First-principles data

## cesium germanium trichloride (CsGeCl3) [P21/c, monoclinic]
r2SCAN+rVV10 results
magnetic moment per formula unit: 0.00 μB

## VAsCl [Amm2, orthorhombic]
rVV10 results
total spin moment: 0.00 μB per formula unit

## CaMn2O4 [Pbcm]
revTPSS results
remark: in its own antiferromagnetic order
total spin moment per formula unit: 0.00 μB

## Pt3Au7 [C2/m, monoclinic]
DFT (r2SCAN) results
total magnetic moment: 0.00 μB/formula unit

## Cr5MnO12 [C2, monoclinic]
PBE+U results
remark: another spin order may be lower
magnetic moment: 13.00 μB per formula unit

## Pr2YPt2 [R-3, rhombohedral]
DFT (r2SCAN) results
remark: 4f moments left out
net magnetic moment: 0.00 μB/formula unit

## CsSbB6O12 [R3]
r2SCAN+rVV10 results
magnetic moment per formula unit: 0.00 μB

## ZnGa2TiO6 [P21/c]
DFT (r2SCAN) results
magnetic moment per formula unit: 0.00 μB

## 6H hexagonal perovskite Ba3Cr2MoO9
r2SCAN+U results
magnetic moment: 0.00 μB per formula unit

## Rb2BaZn3F12 [R-3m, rhombohedral]
DFT (r2SCAN) results
net magnetic moment per formula unit: 2.00 μB

## NaCeSe2 [R-3m, rhombohedral]
hybrid DFT (HSE06) results
net moment: 1.0 μB/formula unit

## CrHf7O16 [P1, triclinic]
r2SCAN0 results
remark: the magnetic order is undecided
total spin moment: 2.00 μB/formula unit

## CuPS [Imm2]
HSEsol results
total magnetic moment: 0.00 μB per formula unit

## AgOsO3 [Fd-3m, cubic]
DFT (r2SCAN) results
magnetic moment per formula unit: 0.00 μB

## W3VS2Se4Te2 [P3m1]
HSEsol results
remark: another spin order may be lower
magnetic moment per formula unit: 1.06 μB

## iron(III) fluoride (FeF3) [C2/m, monoclinic]
r2SCAN+U+rVV10 results
magnetic moment: 0.00 μB/formula unit

## Li3Ni2SbO6 [C2/m, monoclinic]
r2SCAN+U results
net magnetic moment: 0.00 μB per formula unit

## Cs3MgCl5 [I4/mcm, tetragonal]
r2SCAN+rVV10 results
net moment: 0.00 μB per formula unit

## antifluorite potassium sulphide
HSEsol results
net moment: 0.00 μB per formula unit

## Si3KrO6 [I41/amd]
DFT (r2SCAN) results
magnetic moment: 0.00 μB per formula unit

## LiMn3Sb2 [P4/nmm]
DFT (r2SCAN) results
total magnetic moment: 4.44 μB/formula unit

## RuCrSb2 [Pmc21, orthorhombic]
DFT (r2SCAN) results
remark: another spin order may be lower
net magnetic moment per formula unit: 3.20 μB

## LaCo2P4 [I4/mmm, tetragonal]
DFT (PBEsol) results
net moment: 0.00 μB/formula unit

## dicobalt germanide (Co2Ge) [Pnma, orthorhombic]
LDA (VWN) results
magnetic moment per formula unit: 0.55 μB